Calculated properties

With DFT (PBEsol), we obtain for CsNaS₂ (Imm2, No. 44) a unit cell volume of 284.8 Å³ and a number of formula units Z of 2.

Calculations on Ga₄Al₄Te₃SeS₄ (P3m1, No. 156) with HSE06+D3 yield a cell volume (16 atoms) of 414.2 Å³.

Calculations on Y₂Rh₆BC (Fm3̄m, No. 225) with r2SCAN meta-GGA yield a unit-cell volume of 577.2 Å³ and a number of atoms in the cell of 40.

Calculations on Ti₂Pt₃ (Immm, No. 71) with r2SCAN meta-GGA yield a unit cell volume of 153.9 Å³, a number of atoms in the cell of 10 and a volume per atom of 15.39 Å³.

Calculations on ZrGaSi2 (Pmma) with r2SCAN meta-GGA yield a unit cell volume (80 atoms) of 1445 Å³.

Calculations on AlPO₄·2H₂O (P2₁/c, No. 14) with r2SCAN+rVV10 yield a unit cell volume of 409.0 Å³, a number of atoms in the cell of 48 and a volume per atom of 8.520 Å³.

Calculations on Ni3In2PBr (R3m) with DFT (PBEsol) yield a cell volume (hexagonal axes) of 343.1 Å³ and a number of formula units Z of 3.

With r2SCAN+rVV10, we obtain for Th₂SbAsN₂ (P4̄m2, No. 115) a unit cell volume of 132.8 Å³, a number of atoms in the cell of 6 and a volume per atom of 22.14 Å³.

Calculations on HoAlGe (Cmcm, No. 63) with rev-vdW-DF2 yield a unit cell volume of 238.3 Å³ and a number of atoms in the cell of 12.

With r2SCAN+rVV10, we obtain for Zn₂SnS₄ (I4̄2m, No. 121) a unit cell volume of 308.1 Å³ and a number of atoms in the cell of 14.

Calculations on hexagonal lithium zinc antimonide with MACE-MPA-0 (machine-learned potential) yield a volume of the conventional unit cell of 123.9 Å³ and a number of formula units Z of 2.

Calculations on CsLiCeS₃ (P2₁/m, No. 11) with r2SCAN+rVV10 yield a conventional cell volume of 342.1 Å³ and a number of atoms in the cell of 12.

With DFT (PBEsol), we obtain for Pb₃HfTi₂O₉ (Cmmm, No. 65) a volume of the unit cell (Z = 2) of 381.9 Å³ and a volume per atom of 12.73 Å³.

With r2SCAN meta-GGA, we obtain for Zr6OsSb2 (P-62m) a unit-cell volume (Z = 1) of 197.0 Å³.

With r2SCAN+rVV10, we obtain for Hf2SSe2Te (Pm) a cell volume of 158.5 Å³, a number of atoms in the cell of 6 and a volume per atom of 26.42 Å³.

Calculations on CaCd₂Zn₂Se₅ (R3m, No. 160) with DFT-LDA yield a cell volume V (hexagonal axes) of 784.2 Å³, a number of formula units Z of 3 and a volume per atom of 26.14 Å³.